First-principles data

## CdGa₂GeAs₄ (space group I-42m)
r²SCAN results
average volume per atom: 24.0 A^3/atom

## Cu₂CdGeTe₃S (space group Cm)
r2SCANh results
computed minimum direct energy gap: 0.80 eV
ρ: 5.78 g/cm³
E_compound − E_competing phases: 25 meV/atom

## WSi₂(001)/RbPrSe₂(10-14) interface
r2SCAN+rVV10 results
remark: this method failed a lab check: work of separation
work of separation W_sep: 0.83 J m⁻²

## C40 NbSi2 (space group P6222)
DFT-LDA results
N(E) within ~0.2 eV of EF: 0.387 states/eV per atom
energy difference ΔE with respect to the P6422 phase: 0.00 meV/atom

## AgMgF4 (space group P21/c)
r²SCAN results
magnetization M: 0.00 μ_B/atom

## Hg₀.₁₂₅Zn₀.₇₅Mg₀.₁₂₅S–MgS₁₋ₓSeₓ (x = 0.75) heterointerface grown on GaAs(001)
HSE06 + SOC results
conduction band discontinuity ΔEc (positive if higher in MgS₀.₂₅Se₀.₇₅): 0.632 eV
computed band gap of Hg₀.₁₂₅Zn₀.₇₅Mg₀.₁₂₅S: 2.611 eV
computed band gap of MgS₀.₂₅Se₀.₇₅: 3.572 eV

## C₂₄H₂₂Cl₂CoN₆O₂ (space group P-1)
r2SCAN+rVV10 results
formation enthalpy: -0.15 eV per atom

## intermetallic V₃IrRh (space group Cmmm)
optPBE-vdW results
remark: doubtful: it includes the strain energy of another functional's geometry
formation enthalpy: -0.29 eV per atom